Simulation summary

Calculations on Hf₂NbRh (#123) with r2SCAN yield a formation energy per atom of -0.5 eV/atom.

Calculations on Ti₃Zn₂Ga (#65) with LDA (remark: doubtful: it includes the strain energy of another functional's geometry) yield a formation energy per atom of -0.3 eV/atom.

With r2SCAN, we obtain for CaCSbF (#12) a formation energy per atom of -1.6 eV/atom.

Calculations on GdCo₂B₂ (#139) with r2SCAN yield a formation energy per atom of -0.5 eV/atom.

With r2SCAN, we obtain for Mg2In3Sn3 (Pmmm) a formation energy per atom of 0.0 eV/atom.

Calculations on ScZrRu₂ (#225) with AM05 yield a formation energy per atom of -0.6 eV/atom.

With r2SCAN, we obtain for Ag2V3SeS6 (Amm2) a formation energy per atom of -0.8 eV/atom.

With r²SCAN+rVV10, we obtain for Ba₄InI₂Br (#10) a formation energy per atom of -1.4 eV/atom.

In experiments on Te (amorphous), the formation enthalpy is 2.7 kcal/mol (298 K, amorphous precipitate). Calculations on trigonal tellurium (#152) with r²SCAN+rVV10 yield a formation energy per atom of 0.0 eV/atom.

With r2SCAN, we obtain for CaCuZn11 (C2/m) a formation energy per atom of -0.2 eV/atom.

With r²SCAN+D3(BJ)-ATM, we obtain for ScGaN₂ (#1) (remark: doubtful: it includes the strain energy of another functional's geometry) a formation energy per atom of -1.2 eV/atom.

With r2SCAN, we obtain for Ac3Tc2O10 (C2/m) a formation energy per atom of -2.8 eV/atom.

Calculations on Ti₅Ru₆As (#71) with r2SCAN yield a formation energy per atom of -0.7 eV/atom.

With r²SCAN+rVV10, we obtain for LaIn2AlS6 (C2/c) a formation energy per atom of -1.2 eV/atom.

Measurements on AuIn2 (Fm-3m) find a formation enthalpy of -18 kcal/mol, or -0.26 eV/atom (298.15 K). With AM05, we obtain for AuIn2 (Fm-3m) a formation energy per atom of -0.2 eV/atom.

With r2SCAN, we obtain for filled skutterudite LaRu₄As₁₂ (#204) a formation energy per atom of -0.6 eV/atom.